| formula | symmetry | case | theory | remark | result |
|---|---|---|---|---|---|
| TaTlS$_3$ | Pnma | vanadium atom occupying a tantalum lattice site, in the growth that favours it most | r²SCAN with HSE06 band edges | further charges may be stable | formation energy with Fermi level at valence band top (charge +2) -0.21 eV; formation energy with Fermi level at valence band top (charge +1) 0.20 eV; formation energy with Fermi level at valence band top (charge 0) 0.60 eV; formation energy with Fermi level at valence band top (charge -1) 1.12 eV; formation energy with Fermi level at valence band top (charge -2) 2.70 eV |
| CdAlAsSe | R3m | In on Cd's site, in the growth that favours it most | r²SCAN+rVV10 with HSE06 band edges | - | formation energy with Fermi level at valence band top (charge +1) -0.93 eV; formation energy with Fermi level at valence band top (charge 0) 1.06 eV; formation energy with Fermi level at valence band top (charge -1) 3.26 eV |
| Al$_2$CS | I$\bar{4}$2d | nitrogen atom occupying a sulfur lattice site (NS), in the growth that favours it most | r²SCAN with HSE06 band edges | further charges may be stable | formation energy with Fermi level at valence band top (charge 0) 3.02 eV; formation energy with Fermi level at valence band top (charge -1) 3.57 eV |
| K-phase YSiO$_2$N | C2/c | sulfur atom occupying a nitrogen lattice site (SN), site 8f at 0.1 0.34 0.12, in the growth that favours it most | r²SCAN with HSE06 band edges | further charges may be stable; By its imaginary polar vibration the perfect crystal would distort at 0 K, and these numbers are for the undistorted form | formation energy with Fermi level at valence band top (charge 0) 4.44 eV; formation energy with Fermi level at valence band top (charge -1) 8.23 eV; formation energy with Fermi level at valence band top (charge -2) 13.24 eV; formation energy with Fermi level at valence band top (charge -3) 18.07 eV |
| ZnPdF6 | R-3 | S on F's site, in the growth that favours it most | r²SCAN with HSE06 band edges | further charges may be stable | formation energy with Fermi level at valence band top (charge +2) 3.13 eV; formation energy with Fermi level at valence band top (charge +1) 4.46 eV; formation energy with Fermi level at valence band top (charge 0) 6.30 eV; formation energy with Fermi level at valence band top (charge -1) 10.18 eV |
| K$_2$GeAs$_2$ | Ibam | antimony atom occupying a germanium lattice site (SbGe), in the growth that favours it most | r²SCAN+rVV10 with HSE06 band edges | - | formation energy with Fermi level at valence band top (charge +1) 0.36 eV; formation energy with Fermi level at valence band top (charge 0) 1.05 eV; formation energy with Fermi level at valence band top (charge -1) 2.26 eV |
| Na$_2$KP$_3$O$_9$ | P$\bar{1}$ | magnesium atom occupying a sodium lattice site (MgNa), site 2i at 0.23 0.93 0.83, in the growth that favours it most | r²SCAN with HSE06 band edges | further charges may be stable | formation energy with Fermi level at valence band top (charge +1) -3.18 eV |
| ordered In$_{0.75}$Al$_{0.25}$P | P$\bar{4}$3m | missing aluminum atom (VAl), in the growth that favours it most | r²SCAN with HSE06 band edges | further charges may be stable | formation energy with Fermi level at valence band top (charge +3) 0.98 eV; formation energy with Fermi level at valence band top (charge +2) 1.61 eV; formation energy with Fermi level at valence band top (charge +1) 1.75 eV; formation energy with Fermi level at valence band top (charge 0) 3.07 eV; formation energy with Fermi level at valence band top (charge -1) 4.55 eV |
| HfS2 | R-3m | F on S's site, in the growth that favours it most | r²SCAN+rVV10 with HSE06 band edges | - | formation energy with Fermi level at valence band top (charge +1) -0.79 eV; formation energy with Fermi level at valence band top (charge 0) 0.97 eV |
| sodium monophosphide | P2$_1$2$_1$2$_1$ | germanium atom occupying a phosphorus lattice site (GeP), site 4a at 0.15 0.18 0.12, in the growth that favours it most | r²SCAN with HSE06 band edges | - | formation energy with Fermi level at valence band top (charge +1) 0.73 eV; formation energy with Fermi level at valence band top (charge 0) 0.83 eV; formation energy with Fermi level at valence band top (charge -1) 1.47 eV |
| layered monoclinic germanium disulfide | - | cobalt atom occupying a germanium lattice site (CoGe), site 4e at 0.33 0.15 0.72, in the growth that favours it most | r²SCAN+rVV10 with HSE06 band edges | - | formation energy with Fermi level at valence band top (charge +1) 1.67 eV; formation energy with Fermi level at valence band top (charge 0) 2.15 eV; formation energy with Fermi level at valence band top (charge -1) 3.56 eV; formation energy with Fermi level at valence band top (charge -2) 6.13 eV; formation energy with Fermi level at valence band top (charge -3) 10.11 eV |
| Bi$_2$NdO$_4$Br | P4/mmm | hydrogen in an interstitial position (H$_{i}$), in the growth that favours it most | r²SCAN with HSE06 band edges | - | formation energy with Fermi level at valence band top (charge +1) -1.12 eV; formation energy with Fermi level at valence band top (charge 0) 1.01 eV; formation energy with Fermi level at valence band top (charge -1) 3.80 eV |
| Sn$_2$HgMgAs$_4$ | I$\bar{4}$ | lithium atom occupying a magnesium lattice site (LiMg), in the growth that favours it most | r²SCAN+rVV10 with HSE06 band edges | - | formation energy with Fermi level at valence band top (charge 0) 0.81 eV; formation energy with Fermi level at valence band top (charge -1) 0.82 eV |
| ilmenite-type ZnGeO3 | R-3 | Li on Zn's site, in the growth that favours it most | r²SCAN with HSE06 band edges | - | formation energy with Fermi level at valence band top (charge +1) 1.95 eV; formation energy with Fermi level at valence band top (charge 0) 2.01 eV; formation energy with Fermi level at valence band top (charge -1) 2.94 eV |
| perovskite yttrium scandate | - | nitrogen atom occupying an oxygen lattice site (NO), site 8d at 0.19 0.57 0.69, in the growth that favours it most | r²SCAN with HSE06 band edges | further charges may be stable | formation energy with Fermi level at valence band top (charge +3) -2.00 eV; formation energy with Fermi level at valence band top (charge +2) -1.05 eV; formation energy with Fermi level at valence band top (charge 0) 2.36 eV; formation energy with Fermi level at valence band top (charge -1) 4.45 eV |
| Sr6Al7O16F | I-42d | Cl on O's site, site 16e at 0.07 0.19 0.31, in the growth that favours it most | r²SCAN with HSE06 band edges | - | formation energy with Fermi level at valence band top (charge +1) -1.57 eV; formation energy with Fermi level at valence band top (charge 0) 2.32 eV; formation energy with Fermi level at valence band top (charge -1) 6.49 eV |